{"formula": "BePF7", "sg": "No. 148", "xc": "r2SCAN+rVV10", "net moment [μB/formula unit]": 0.00}
{"formula": "AsOBr3", "sg": "No. 62", "xc": "r2SCAN+rVV10", "net moment [μB/formula unit]": 0.00}
{"formula": "Al10Mg4LiNaTe20", "sg": "No. 82", "xc": "r2SCAN+rVV10", "net moment [μB/formula unit]": 0.00}
{"formula": "GaMo3O6", "sg": "C2/m", "xc": "r²SCAN", "remark": "the magnetic order is undecided", "net moment [μB/formula unit]": 0.2}
{"formula": "Mn6TbGe6", "sg": "No. 191", "xc": "r²SCAN", "remark": "4f moments left out", "net moment [μB/formula unit]": 0.00}
{"formula": "Ta2LaNaO7", "sg": "No. 74", "xc": "r²SCAN", "net moment [μB/formula unit]": 0.00}
{"formula": "CoNiAsO6", "sg": "No. 163", "xc": "r²SCAN", "net moment [μB/formula unit]": 4.00}
{"formula": "CrMn3Ga2", "sg": "P4mm", "xc": "GGA-PBEsol", "net moment [μB/formula unit]": 0.00}